- WMoO4 in Cmmm, orthorhombic: r2SCAN+U largest atom-resolved magnetic moment 1.74 Bohr magnetons, magnetization 0.66 T, FM stabilisation energy against the most favourable competing order 18 meV per magnetic atom
- chalcopyrite InAlAs2 in I-42d, tetragonal: r2SCAN + SOC number density of carriers of each sign without doping at 900 K 6.3e+15 cm^-3
- Cs3Sc(BO3)2 in P21: r2SCAN ΔHf -2.63 eV atom⁻¹
- SnGeS4 in I-4, tetragonal, 1:1 superlattice: WC harmonic mean of the directional hole effective masses 0.561 m0
- NaYbNiWO6 in P21, monoclinic: r2SCAN+U Yb spin moment magnitude (with SOC) 0.86 Bohr magnetons, Ni spin moment magnitude (with SOC) 1.70 Bohr magnetons
- CsBaVS4 in Pnma, orthorhombic: r2SCAN+rVV10 energy above the convex hull 0.0 meV per atom, atomization energy per atom 4.56 eV atom⁻¹, density 3.69 g/cc
- ottemannite (tin sesquisulfide) in Pnma, orthorhombic, uniaxially strained by +1.5% along [010], zero transverse strain: PBEsol0 softest optical mode frequency at q = 0 (negative if unstable) 29.48 cm⁻¹
- Pm-3m HoMg(110) on Pnma SrIn2O4(101): r2SCAN+rVV10 shortest film–substrate distance 1.95 Å, interface dipole potential step ΔV -0.365 eV
- Mn6ZnGe6 in P6/mmm, hexagonal: r2SCAN Mn magnetic moment 2.56 Bohr magnetons
- CaMgCu in P4/nmm, tetragonal: TM (remark: doubtful: it includes the strain energy of another functional's geometry) ΔHf 0.00 eV atom⁻¹
- trigonal SrMg2N2(0001)/hexagonal Sc2O2S(0001) junction: r2SCAN+rVV10 work of separation W_sep 1.78 J/m², shortest film–substrate distance 1.98 Å, interface dipole potential step ΔV -0.97 eV
- Ra2CuO2Cl in R-3m, rhombohedral: r2SCAN+rVV10 shifted to the HSE06 gap static index of refraction (electronic only) 1.84, ε∞ 3.37, RI at 589 nm 1.88, birefringence Δn at long wavelengths 0.057, birefringence value (Δn) at λ = 589 nm 0.072, reciprocal dispersive power 23